Simulation summary

## Mn2Al3 [P-1, No. 2]
r²SCAN results
magnetic moment: 0.00 μB per formula unit

## Rh7Sb [Fm-3m]
r²SCAN results
magnetic moment: 0.00 μB per formula unit

## ScZrTe4 [P2/m, No. 10]
GGA-PBE results
magnetic moment: 0.00 μB per formula unit

## Y3MgAg [Cmcm]
r²SCAN results
magnetic moment: 1.36 μB per formula unit

## SrB2O4 [P21/c, No. 14]
r2SCAN+rVV10 results
magnetic moment: 0.00 μB per formula unit

## BiNb2S4 [C2/m, No. 12]
r2SCAN+rVV10 results
magnetic moment: 0.00 μB per formula unit

## MnO(SO4) [P-1, No. 2]
r2SCAN+U results
magnetic moment: 0.00 μB per formula unit

## Co13Pd4B2 [Cmmm]
r²SCAN results
magnetic moment: 26.01 μB per formula unit